formula, symmetry, case, theory, remark, "E_f(q = 0, E_F = E_VBM) [eV]", "E_f(q = -1, E_F = E_VBM) [eV]", "E_f(q = -2, E_F = E_VBM) [eV]", "E_f(q = -3, E_F = E_VBM) [eV]"
α-Si3N4, P31c, "K on Si's site, site 6c at 0.08 0.51 0, in the growth that favours it most", r²SCAN with HSE06 band edges, further charges may be stable, 7.65, 9.02, 12.15, 15.64